Within r²SCAN+U, trigonal RuFeBr₆ (space group P312, trigonal) is found to have a crystal density of 4.53 g/cm³.